Calculated properties

## CsLuS2 (space group P63/mmc)
DFT-PBEsol results
conventional cell volume: 213.2 Å³
number of atoms in the cell: 8

## CaCl8MgSr2 (space group Immm)
DFT (r2SCAN) results
conventional cell volume: 698.2 Å³
number of formula units Z: 2

## At6GaIn (space group C2)
optB88-vdW results
conventional cell volume: 692.4 Å³
number of formula units Z: 2

## CuSbSr (space group F-43m)
DFT-PBE results
conventional cell volume: 317.1 Å³
number of formula units Z: 4

## Co3Cu2 (space group Immm)
MACE-MPA-0 (machine-learned potential) results
conventional cell volume: 113.6 Å³
number of formula units Z: 2
volume per atom: 11.36 Å³

## CaCuNaSi (space group Pmmn)
DFT (r2SCAN) results
conventional cell volume: 329.6 Å³
number of atoms in the cell: 16
volume per atom: 20.60 Å³

## Al2Au7Cu (space group I4/mmm)
DFT (r2SCAN) results
conventional cell volume (Z = 2): 349.9 Å³

## Al6P5N (space group P31m)
GFN1-xTB (tight binding) results
conventional cell volume (12 atoms): 238.0 Å³

## MgCd2ZnS2O2 (space group Amm2)
MACE-MPA-0 (machine-learned potential) results
conventional cell volume: 315.1 Å³
number of formula units Z: 2

## trivanadium pentoxide (space group P-1)
r2SCAN+U results
conventional cell volume: 164.8 Å³
number of formula units Z: 2

## Ag3Se2TaTe2 (space group Cmm2)
DFT-PBEsol results
conventional cell volume (Z = 2): 476.8 Å³

## Hf2CO (space group R-3m)
DFT-PBE results
conventional cell volume (hexagonal axes): 148.3 Å³
number of atoms in the cell: 12
volume per atom: 12.36 Å³

## TlRbLa2O4 (space group P-6m2)
DFT (r2SCAN) results
conventional cell volume (Z = 1): 155.7 Å³

## Ti2V3Fe (space group R-3m)
DFT (r2SCAN) results
conventional cell volume (hexagonal axes): 252.3 Å³
number of atoms in the cell: 18
volume per atom: 14.02 Å³

## BrCuLuN (space group P3m1)
revPBE results
conventional cell volume (4 atoms): 77.99 Å³
volume per atom: 19.50 Å³

## CoNi3 (space group I4/mmm)
DFT (r2SCAN) results
conventional cell volume: 169.3 Å³
number of formula units Z: 4